Simulation summary

formula	symmetry	case	theory	remark	enthalpy of formation [eV atom⁻¹]
tetragonal SrAuP	I-4m2	-	GGA-PBEsol	-	-0.87
tetragonal Tl3MnBr5	I4/mcm	-	r2SCAN+U+rVV10	-	-1.04
monoclinic Hg2Ge2P3Bi	C2	-	PBEsol+D3(BJ)	-	0.12
Cd3HgSb4As4	R3m	-	r2SCAN-L	doubtful: it includes the strain energy of another functional's geometry	0.12
hexagonal Pt5In	P-62m	-	revTPSS	-	-0.20
rhombohedral V4ZnSi3	R3	-	r²SCAN	-	-0.25
rhombohedral RuCoSi4	R-3m	-	PET-OMat-S (machine-learned potential)	-	-0.36
tetragonal CaGa4	I4/mmm	-	LDA	-	-0.40
Er3Ag4Sn4	Immm	-	r²SCAN	-	-0.50
Cu3BiS4	I-42m	-	LDA	doubtful: it includes the strain energy of another functional's geometry	-0.31
Mg1.857Ni0.143Si	Fm-3m	random alloy	r²SCAN	-	-0.14
monoclinic AlGa3NAs3	Pm	-	MACE-MPA-0 (machine-learned potential)	-	-0.32
trigonal Ba2NiOsO6	P-3m1	-	r2SCAN+U	-	-2.15
tetragonal YbPd2Si2	I4/mmm	-	r²SCAN	-	-0.88
monoclinic Ag2Te2S	C2/m	-	r2SCAN+SOC	-	-0.02
MgZn3Si4As8	P1	-	r²SCAN	-	-0.30